| Crystal | Symmetry | Method | Result |
|---|---|---|---|
| Sr6MgAg5 | Immm | r²SCAN | mean Sr Bader volume 22.2 Å³; mean Mg Bader volume 34.9 Å³; mean Ag Bader volume 40.0 Å³ |
| ScCo4Si2 | P42/mnm | r²SCAN | formation energy from the elements -0.45 eV/atom |